DFT results

crystal	symmetry	theory	deformation potential constant E_1 for electrons [eV]
RbCuPdSe5	P2_1/m, monoclinic	strained cells' levels (r2SCAN, without spin-orbit coupling)	1.0